First-principles data

compound  space group  theory  remark  magnetic moment per formula unit [μB]
SrCaAu2Bi  Amm2  r2SCAN  -  0.00
LiHfPtAl  F-43m  r2SCAN  -  0.00
Cs2HfO3  Cmcm  r2SCAN+rVV10  -  0.00
K2Mn2CoO4  C2/c  r2SCAN  -  0.00
LiSr4B3N6  Im-3m  r2SCAN  -  0.00
SbSiTe3  R-3  r2SCAN+rVV10  -  0.00
Zr36OsAu17C18  P-6m2  r2SCAN  -  0.00
Li6BaPd  Imm2  r2SCAN  -  0.00
MnSb2O6  P-31m  LDA  other calculations of this phase find no net moment  4.99
ThB12  Fm-3m  r2SCAN  -  0.00
Zr3VS3Se5  P3m1  HSE06+D3(BJ)  another spin order may be lower  1.13
Sc4NbC4Br  R-3m  r2SCAN  -  0.00
Pb2TiGeO6  P4mm  r2SCANh  -  0.00
ZrCo2Be  R-3m  PBE  -  0.00
AgPbI3  C2/m  r2SCAN+rVV10  -  0.00
CaCuFeP2  I-4m2  r2SCAN+SOC  not the ground state  2.14
HfTi3Si2  Fmm2  r2SCAN  -  0.00
chalcopyrite AgGaSe2  -  HSE06  -  0.00
Sc2Se3  C2/m  r2SCAN+rVV10  -  0.00
KCuMnF6  P4_2/mmc  r2SCAN+U  -  3.00
CuCoScF7  P-1  r2SCAN+U  -  0.25
BaPd2SnAs  P4/nmm  r2SCAN  -  0.00
UIr2Ge2  I4/mmm  HSEsol  not the ground state  2.07
BaSrMnO4  I4mm  vdW-DF  -  0.00